{"compound": "In5PAs2Sb2", "space_group": "C2/m, no. 12", "method": "HISS", "unit cell volume [Å³]": 485.4, "number of formula units Z": 2, "volume per atom [Å³]": 24.27}
{"compound": "Rb2PtSi2", "space_group": "P-3m1, no. 164", "method": "PET-MAD-S 1.6 (machine-learned potential)", "unit cell volume (5 atoms) [Å³]": 206.5, "volume per atom [Å³]": 41.30}
{"compound": "InAlN2", "space_group": "P3m1", "method": "PBEsol+D3(BJ)", "unit cell volume (4 atoms) [Å³]": 51.20}
{"compound": "Gd4O5", "space_group": "Immm, no. 71", "method": "r2SCAN", "unit cell volume (Z = 2) [Å³]": 258.3}
{"compound": "SrMg2Bi2", "space_group": "P-3m1, no. 164", "method": "r²SCAN+rVV10", "unit cell volume [Å³]": 158.2, "number of formula units Z": 1, "volume per atom [Å³]": 31.64}
{"compound": "Sc2In3N5", "space_group": "R3m, no. 160", "method": "PET-OMAD-S (machine-learned potential)", "unit cell volume (hexagonal axes) [Å³]": 448.7, "number of formula units Z": 3}
{"compound": "C22H38F6MnN8O4P", "space_group": "P-1, no. 2", "method": "r²SCAN+rVV10", "unit cell volume [Å³]": 692.8, "number of atoms in the cell": 80, "volume per atom [Å³]": 8.660}
{"compound": "La4RuAg3", "space_group": "Pmm2, no. 25", "method": "r2SCAN", "unit cell volume [Å³]": 220.3, "number of formula units Z": 1, "volume per atom [Å³]": 27.54}